Computed values

crystal & symmetry & case & functional & remark & result \\
\hline
amorphous Co–Fe–B (66 at.% Co, 22 at.% Fe and 12 at.% B) & - & - & DFT-r2SCAN & a learned potential made the glass & specific mass 8.28 g/cm^3 \\
Ni$_{14}$ZnSn & P4/mmm & - & DFT-r2SCAN & - & Zn magnetic moment -0.03 Bohr magnetons \\
Rb2Pt(CN)4 & Imma & - & DFT-r2SCAN & - & mean on-site force constant Φ$_{ii}$ of Rb 27 N/m; mean on-site force constant Φ$_{ii}$ of Pt 430 N/m; mean on-site force constant Φ$_{ii}$ of C 740 N/m; mean on-site force constant Φ$_{ii}$ of N 620 N/m \\
Cu$_2$AuAlSe$_4$ & I$\bar{4}$2m & - & DFT-r2SCAN & - & Cu 3d partial density of states at the Fermi level per eV per Cu atom 0.71; Au 5d partial density of states at the Fermi level per eV per Au atom 0.69; Al 3p partial density of states at the Fermi level per eV per Al atom 0.071; Se 4p partial density of states at the Fermi level per eV per Se atom 0.91 \\
IrRh$_6$In & P4/mmm & +1.5% strain applied along the [001] axis & DFT-HSE06 & - & calculated bandgap 0.00 eV \\
BaSrAgGe & F$\bar{4}$3m & - & DFT-r2SCAN & - & plasma frequency ω$_p$ 3.60 eV; √⟨v_F²⟩ 4.44 ×10⁵ m/s; ρ$_{0λ}$ product 21.3 ×10⁻¹⁶ Ω m² \\
Hf$_4$Ru$_3$Zn & Pmmm & - & DFT-r2SCAN & - & bare intraband plasma frequency ħω_p 3.36 eV; minimum unscreened plasma energy over polarizations 2.80 eV; energy of the lowest plasmon mode 15.49 eV; solar absorptance of an opaque sample 45 %; luminous transmittance T$_{lum}$ for a 10 nm thin film 21 %; width of the hyperbolic region 0.00 eV \\
ordered K$_{1.5}$Na$_{0.5}$ZrTe$_3$ & C2/m & - & r2SCAN+rVV10 & - & elastic shear modulus 17.9 GPa; Young modulus 44.7 GPa; Poisson's ratio 0.24; volumetric mass density 4.54 g/cm^3; B 29.1 GPa; universal elastic anisotropy index 0.76 \\
K$_3$BiPu$_2$S$_6$ & C2/m & - & r2SCAN+rVV10 & - & Pu-projected spin moment magnitude from a calculation with spin-orbit coupling 4.56 Bohr magnetons \\
ZnTe(110)/BaCu$_2$Se$_2$(001) & - & - & r2SCAN+rVV10 & - & work of separation W$_{sep}$ 0.54 J/m²; minimum interfacial distance 2.50 Å; interface dipole potential -0.68 eV \\
BaNb$_2$Xe$_5$F$_{22}$ & Fmmm & - & r2SCAN + SOC & - & r²SCAN bandgap including SOC 3.33 eV \\
AuAg$_5$ & C2/m & P = 16 GPa & EAM (force field) & - & mean atomic volume 15.2 Å³/atom \\